Computed values

crystal  space group  theory  result
GeHf2O8Sn  No. 65  DFT (LDA)  conventional cell volume (24 atoms) 275.0 Å³; volume per atom 11.46 Å³
CaFeO14P4V  No. 1  r²SCAN+U  unit cell volume (21 atoms) 263.1 Å³
Al5NiRhSr  No. 44  DFT (r2SCAN)  unit cell volume 288.8 Å³; number of formula units Z 2; volume per atom 18.05 Å³
F4HgTl2  No. 123  DFT (r2SCAN)  cell volume V (Z = 1) 151.3 Å³
V4Si  Cmmm  DFT (r2SCAN)  unit cell volume 390.0 Å³; number of atoms in the cell 30
CaMgS2  No. 123  PET-MAD-S 1.6 (machine-learned potential)  unit-cell volume 82.38 Å³; number of atoms in the cell 4
AsIn7P6  No. 160  GFN1-xTB (tight binding)  volume of the unit cell (hexagonal axes, Z = 3) 1126 Å³; volume per atom 26.80 Å³
VAu3  P63/mmc  DFT-PBEsol  unit cell volume (Z = 2) 131.5 Å³